Computed values

When the Cd(0001)–TaN-terminated tungsten carbide-structured TaN(10−11) interface is calculated with r²SCAN+rVV10, the W_sep is 1.46 J/m2, the W_adh (upper limit 2 × metal surface energy) is 0.92 J/m2, the contact angle (CA) is 0 degrees and the interfacial separation is 2.53 angstrom. When orthorhombic SrZrO₃(010) with an orthorhombic PbZrO₃(001) overlayer is calculated with r²SCAN+rVV10, the W_sep is 2.78 J/m2, the minimum atom–atom distance between film and substrate is 2.07 angstrom and the interface dipole is 1.68 eV. We ran r²SCAN+rVV10 on trigonal SnS₂(0001) with a trigonal MgCl₂(0001) overlayer and found that its W_sep is 0.222 J/m2, its minimum atom–atom distance between film and substrate is 3.75 angstrom and its interface dipole is -0.0659 eV. When PbFCl-type BaHBr(001) with a cubic Si(111) overlayer is calculated with r²SCAN+rVV10, the W_sep is 0.605 J/m2, the minimum atom–atom distance between film and substrate is 2.48 angstrom and the interface dipole is 0.852 eV. We ran r²SCAN+rVV10 on half-Heusler NbFeSb(100) with a fcc Pt(100) overlayer (remark: this method failed a lab check: work of separation) and found that its W_sep is 4.28 J/m2. We ran r²SCAN+rVV10 on trigonal Se(10-10) with a monoclinic In₂Ge₂O₇(010) overlayer and found that its W_sep is 0.554 J/m2, its minimum atom–atom distance between film and substrate is 2.54 angstrom and its interface dipole is 0.960 eV. When cubic ZrO₂(110) with a monoclinic SrBi₂O₄(100) overlayer is calculated with r²SCAN+rVV10, the W_sep is 0.906 J/m2, the minimum atom–atom distance between film and substrate is 2.21 angstrom and the interface dipole is -0.947 eV. When trigonal La₂O₃(0001) with a hexagonal WSe₂(0001) overlayer, coincidence cell 2 is calculated with r²SCAN+rVV10, the W_sep is 0.354 J/m2, the minimum atom–atom distance between film and substrate is 3.12 angstrom and the interface dipole is 0.0218 eV. We ran r²SCAN+rVV10 on Pm-3m BaMoO3(100) on P63/mmc PtSn(10-10), fit 2 and found that its W_sep is 1.31 J/m2, its minimum atom–atom distance between film and substrate is 2.21 angstrom and its V_CPD is -1.14 eV. We ran r²SCAN+rVV10 on fluorite CaF₂(111) with an orthorhombic SrGd₂O₄(001) overlayer and found that its W_sep is 0.975 J/m2, its minimum atom–atom distance between film and substrate is 2.32 angstrom and its interface dipole is 0.0782 eV. We ran r²SCAN+rVV10 on Pm-3m SrMg(110) on Amm2 BaTiO3(100) (remark: this method failed a lab check: work of separation) and found that its W_sep is 2.13 J/m2. We ran r²SCAN+rVV10 on orthorhombic Au₂O₃(010) with a cubic BaO(100) overlayer and found that its W_sep is 1.74 J/m2, its minimum atom–atom distance between film and substrate is 2.04 angstrom and its interface dipole is -3.16 eV. When P-3m1 MgI2(0001) on P63/mmc SrCuAs(11-20) is calculated with r²SCAN+rVV10, the W_sep is 0.279 J/m2, the minimum atom–atom distance between film and substrate is 3.79 angstrom and the interface dipole is -0.395 eV. We ran r²SCAN+rVV10 on rock-salt MgO(100) with a pyrite-type RuSe₂(100) overlayer and found that its W_sep is 0.45 J/m2, its minimum atom–atom distance between film and substrate is 2.92 angstrom and its interface dipole is 0.36 eV. We ran r²SCAN+rVV10 on P4/nmm SnO(001) on P63mc InN(11-20) and found that its W_sep is 0.626 J/m2, its minimum atom–atom distance between film and substrate is 2.19 angstrom and its interface dipole is -0.470 eV. We ran r²SCAN+rVV10 on cubic Ge(100) with a tetragonal HfSiS(001) overlayer (remark: this method failed a lab check: work of separation) and found that its W_sep is 0.71 J/m2.